First-principles data

* CaTiTeO$_6$ in P312, no. 149, Te vacancy: r2SCAN with HSE06 band edges unpaired-spin count for q = +2 0.00, unpaired-spin count for q = 0 0.00, unpaired-spin count for q = -1 1, unpaired-spin count for q = -2 0.00, unpaired-spin count for q = -3 1, unpaired-spin count for q = -4 0.00
* Cd2ZnTe2Se in Cmc21, Cd vacancy: r2SCAN+rVV10 with HSE06 band edges (remark: further charges may be stable) unpaired-spin count for q = +2 0.00, unpaired-spin count for q = 0 0.00, unpaired-spin count for q = -1 1, unpaired-spin count for q = -2 0.00